First-principles data

## trigonal AlGa<sub>5</sub>P<sub>4</sub>As<sub>2</sub> (P3m1, No. 156)
DFT (r2SCAN) results
unit-cell volume: 256.6 Å³
number of formula units Z: 1

## wurtzite ZnTe (P63mc)
DFT (r2SCAN) results
volume of the conventional unit cell: 113.4 Å³
number of atoms in the cell: 4
volume per atom: 28.36 Å³

## monoclinic Bi<sub>2</sub>PS<sub>2</sub> (C2/m, No. 12)
MACE-MPA-0 (machine-learned potential) results
unit-cell volume (Z = 4): 524.9 Å³
volume per atom: 26.24 Å³

## InAl2NP2 (Imm2)
DFT (LDA) results
volume of the unit cell (Z = 2): 214.0 Å³